Compound, Symmetry, System, Functional, Remark, Result
Hf3H2S2, R-3m, -, GGA-PBEsol, -, "lowest plasma frequency of any direction 3.28 eV; highest plasma frequency of any direction 3.52 eV; root-mean-square Fermi velocity 4.19 10⁵ m/s; resistivity times mean free path 19.9 10⁻¹⁶ Ω m²; resistivity times mean free path, along the best axis 19.0 10⁻¹⁶ Ω m²; resistivity times mean free path, along the worst axis 21.9 10⁻¹⁶ Ω m²"
La3BN4, R-3c, against: water, DD-RSH-CAM, -, calculated band gap by DD-RSH-CAM 2.21 eV
orthorhombic Ti2DyLiO6, Pmn2_1, -, HSE, 4f levels left out, calculated least direct gap 4.63 eV
BaCuSn2, Cmcm, -, r²SCAN, -, share of sunlight that a flat surface absorbs 47 %; plasmonic quality −ε1/ε2 at 800 nm 0.00; reflectance at 800 nm 51 %; transmittance of daylight through a film 10 nm thick 32 %; contrast of the reflectance between polarisations at 800 nm 14 points